Computed values

| compound | symmetry | method | remark | magnetic moment per formula unit [μB] |
|---|---|---|---|---|
| ZnP2 | P41212, #92 | r2SCAN | - | 0.00 |
| Ag24Mg7VF48 | P-1, #2 | r2SCAN | the magnetic order is undecided | 5.00 |
| Sc3Pd | Pnma, #62 | r2SCAN | - | 0.00 |
| PbHfO3 | Pbam, #55 | r2SCAN | - | 0.00 |
| PtTlBi | F-43m, #216 | r2SCAN+rVV10 | - | 0.00 |
| Zn3Al2Si3P8 | I-43m | LAK | - | 0.00 |
| Li4GdAs2 | R-3m, #166 | r2SCAN+rVV10 | - | 7.69 |
| HfTa7Pt8Ga8 | F-43m, #216 | r2SCAN | - | 0.00 |
| L12 Pt3Fe | - | PBE | not the ground state | 4.11 |
| CuFeInO4 | P21/m, #11 | r2SCAN+U | - | 0.00 |
| HgGeSe | P21/m, #11 | r2SCAN+rVV10 | - | 0.00 |
| La2GeP2O2 | P-4m2, #115 | r2SCANh | - | 0.00 |
| PbSeO4 | I41/a, #88 | r2SCAN | - | 0.00 |
| NaAg3Si2O6 | Pca21 | r2SCAN+rVV10 | - | 0.00 |
| Li5Sn2 | R-3m, #166 | r2SCAN+rVV10 | - | 0.00 |
| RhNiCu | I4mm, #107 | LDA | another spin order may be lower | 0.73 |